Computed values

When ZnMn2CrO6 in R3 (+1.5% biaxial strain parallel to (0001), zero out-of-plane strain) is calculated with SOGGA11, the total magnetic moment per atom is 0.40 Bohr magnetons per atom.